NaAlTiSe4 in No. 82
functional: SevenNet-l3i5+D3(BJ) (machine-learned potential)
cell volume V: 381.4 Å³
number of formula units Z: 2
volume per atom: 27.24 Å³

MgCd2ZnTe4 in R3m
functional: BEEF-vdW
cell volume V (hexagonal axes, 24 atoms): 836.9 Å³

InGa2P3 in No. 36
functional: r2SCAN+rVV10
cell volume V (24 atoms): 521.5 Å³

SnB in No. 160
functional: MS-PBEl
cell volume V (hexagonal axes, 12 atoms): 195.2 Å³

BaCaTi2O6 in Amm2
functional: r2SCAN+rVV10
cell volume V: 242.4 Å³
number of atoms in the cell: 20

Cs2Pd2TeSe4 in No. 69
functional: r2SCAN
cell volume V: 1147 Å³
number of atoms in the cell: 36

BaPtSe3 in No. 194
functional: r2SCAN+rVV10
cell volume V: 263.3 Å³
number of formula units Z: 2

OBr2 in No. 141
functional: HSE06+D3(BJ)
cell volume V (Z = 8): 592.0 Å³

sodium lithium carbonate (NaLiCO3) in No. 174
functional: r2SCAN
cell volume V (Z = 3): 193.1 Å³
volume per atom: 10.73 Å³

BaPt3Cu2 in P6/mmm
functional: r2SCAN
cell volume V (6 atoms): 108.2 Å³

Ta5O11Cl2 in No. 38
functional: r2SCAN+D4
cell volume V: 562.7 Å³
number of atoms in the cell: 36

NbO2 in P63/mmc
functional: SCAN+rVV10
cell volume V: 146.2 Å³
number of formula units Z: 4

Na2Ti7Mn2O19 in No. 12
functional: PBE+U
cell volume V: 704.4 Å³
number of atoms in the cell: 60
volume per atom: 11.74 Å³

BaIr4Si4 in No. 87
functional: r2SCAN
cell volume V: 317.1 Å³
number of formula units Z: 2
volume per atom: 17.62 Å³

Na2AgIrF8 in P2/m
functional: r2SCAN
cell volume V: 170.9 Å³
number of atoms in the cell: 12

Li4CuI5 in No. 160
functional: r2SCAN+rVV10
cell volume V (hexagonal axes, 30 atoms): 918.6 Å³